First-principles data

CsCl-type SmRh(110) on cubic AlAs(110) was studied in r²SCAN+rVV10 with HSE06 band edges (remark: this method failed a lab check: a barrier's change between two metals on one substrate; 4f levels left out), where its Ec − EF at the interface equals 0.603 eV and its EF − Ev at the interface equals 1.38 eV.
YF3(111) with a Cr(110) overlayer was studied in r²SCAN+rVV10 with HSE06 band edges, where its Ec − EF at the interface equals 3.58 eV.
Within r²SCAN+rVV10 with HSE06 band edges, P63/mmc Ti2AlN(0001) on P63/mmc MoS2(0001) (remark: this method failed a lab check: a barrier's change between two metals on one substrate) is found to have an Ec − EF at the interface of 0.77 eV and an EF − Ev at the interface of 0.68 eV.
Within r²SCAN+rVV10 with HSE06 band edges, pyrite CoS2(100) on orthorhombic SiS2(010) (remark: this method failed a lab check: a barrier's change between two metals on one substrate) is found to have an Ec − EF at the interface of 1.33 eV and an EF − Ev at the interface of 2.55 eV.
hexagonal Hf5Al3N(10-10) on double perovskite Ca3WO6(010) was studied in r²SCAN+rVV10 with HSE06 band edges (remark: this method failed a lab check: a barrier's change between two metals on one substrate), where its Ec − EF at the interface equals 0.45 eV and its EF − Ev at the interface equals 4.17 eV.
orthorhombic CaAg(111) on wurtzite-derived Mg2PN3(100) was studied in r²SCAN+rVV10 with HSE06 band edges (remark: this method failed a lab check: a barrier's change between two metals on one substrate), where its Ec − EF at the interface equals 2.46 eV and its EF − Ev at the interface equals 2.69 eV.
As measured, Cr on GaAs has a Schottky barrier for electrons of 0.82 eV (300 K, n-type; average where reported values spread) and a Schottky barrier for holes of 0.56 eV (single crystal, (100) face, p-type, I-V). Within r²SCAN+rVV10 with HSE06 band edges, bcc Cr(110) on cubic GaAs(110) (remark: this method failed a lab check: a barrier's change between two metals on one substrate) is found to have an Ec − EF at the interface of 0.339 eV and an EF − Ev at the interface of 0.967 eV.
Within r²SCAN with HSE06 band edges, Mg in contact with Cd2SeTe(110) (remark: this method failed a lab check: a barrier's change between two contacts on one III–V crystal; this method failed a lab check: a barrier's change between two nitrides or other such compounds on Si or Ge) is found to have an Ec − EF at the interface of -0.373 eV and an EF − Ev at the interface of 1.47 eV.
cubic NdSe(100) on InSe(0001) (P-6m2) was studied in r²SCAN+rVV10 with HSE06 band edges (remark: this method failed a lab check: a barrier's change between two metals on one substrate; 4f levels left out), where its Ec − EF at the interface equals 0.36 eV and its EF − Ev at the interface equals 0.74 eV.
Within r²SCAN+rVV10 with HSE06 band edges, HfSiO4(101) with a Ru(0001) overlayer is found to have an Ec − EF at the interface of 3.68 eV.
A15 Nb3Te(110) on orthorhombic CaTiO3(100) was studied in r²SCAN+rVV10 with HSE06 band edges (remark: this method failed a lab check: a barrier's change between two metals on one substrate), where its Ec − EF at the interface equals 0.188 eV and its EF − Ev at the interface equals 3.74 eV.
amorphous B2Hf2O7 on 4H-SiC was studied in r²SCAN with hybrid band edges (remark: a learned potential made the glass; this method failed a lab check: barrier for electrons), where its ΔEc (B2Hf2O7 relative to 4H-SiC) equals 1.74 eV.
orthorhombic Cr3C2(101) on hexagonal SrAs(10-10) was studied in r²SCAN+rVV10 with HSE06 band edges (remark: this method failed a lab check: a barrier's change between two metals on one substrate), where its Ec − EF at the interface equals -0.05 eV and its EF − Ev at the interface equals 0.62 eV.
Within r²SCAN+rVV10 with HSE06 band edges, PbF2(110) with a Co(0001) overlayer is found to have an Ec − EF at the interface of 2.20 eV.
Within r²SCAN+rVV10 with HSE06 band edges, P-6m2 MoP(0001) on Pa-3 RuS2(100) (remark: this method failed a lab check: a barrier's change between two metals on one substrate) is found to have an Ec − EF at the interface of 0.130 eV and an EF − Ev at the interface of 1.62 eV.
L12 NbIr3(100) on cubic AgBr(100) was studied in r²SCAN+rVV10 with HSE06 band edges (remark: this method failed a lab check: a barrier's change between two metals on one substrate), where its Ec − EF at the interface equals 1.03 eV and its EF − Ev at the interface equals 0.91 eV.
Within r²SCAN with HSE06 band edges, VNi2Ga in contact with GaN(0001) (remark: this method failed its lab check) is found to have an Ec − EF at the interface of 1.31 eV and an EF − Ev at the interface of 1.84 eV.
P-6m2 WN(10-10) on P21/c Ag2SiS3(001) was studied in r²SCAN+rVV10 with HSE06 band edges (remark: this method failed a lab check: a barrier's change between two metals on one substrate), where its Ec − EF at the interface equals 1.77 eV and its EF − Ev at the interface equals 0.742 eV.
Within r²SCAN with HSE06 band edges, Zr on AlP(110) (remark: this method failed a lab check: a barrier's change between two contacts on one III–V crystal; this method failed a lab check: a barrier's change between two nitrides or other such compounds on Si or Ge) is found to have an Ec − EF at the interface of 0.51 eV and an EF − Ev at the interface of 1.75 eV.
TiSi2(021) (Cmcm) on cubic Gd2O3(110) was studied in r²SCAN+rVV10 with HSE06 band edges (remark: this method failed a lab check: a barrier's change between two metals on one substrate; 4f levels left out), where its Ec − EF at the interface equals 1.36 eV and its EF − Ev at the interface equals 4.03 eV.
I4/mcm Co2B(101) on Pnma Sb2Se3(100) was studied in r²SCAN+rVV10 with HSE06 band edges (remark: this method failed a lab check: a barrier's change between two metals on one substrate), where its Ec − EF at the interface equals 0.28 eV and its EF − Ev at the interface equals 1.06 eV.
Sc3CoC4 in contact with Ga2AsSb(001) was studied in r²SCAN with HSE06 band edges (remark: this method failed its lab check), where its Ec − EF at the interface equals -0.03 eV and its EF − Ev at the interface equals 0.44 eV.
R-3m Sb(0001) on P63/mmc BaNiO3(10-10) was studied in r²SCAN+rVV10 with HSE06 band edges (remark: this method failed a lab check: a barrier's change between two metals on one substrate), where its Ec − EF at the interface equals 1.21 eV and its EF − Ev at the interface equals 1.99 eV.
WC-type MoP(10-10) on triclinic HfZrO4(001) [baddeleyite (001)] was studied in r²SCAN+rVV10 with HSE06 band edges (remark: this method failed a lab check: a barrier's change between two metals on one substrate), where its Ec − EF at the interface equals 1.97 eV and its EF − Ev at the interface equals 3.40 eV.